Computed values

compound, symmetry, case, functional, remark, result
bixbyite In2O3, Ia-3, native O interstitial (O_i), HSE, shallow levels aren't counted, highest stable charge state 2 e; lowest stable charge state q_min -2 e
monoclinic HfO2, -, Ti atom occupying a Hf lattice site next to a Mg atom occupying a Hf lattice site (Ti_Hf–Mg_Hf), HSE, shallow levels aren't counted, highest stable charge state 0 e
zincite (ZnO), -, In atom occupying a Zn lattice site next to a F atom occupying an O lattice site (In_Zn–F_O), HSE, shallow levels aren't counted, highest stable charge state 2 e; lowest stable charge state q_min 0 e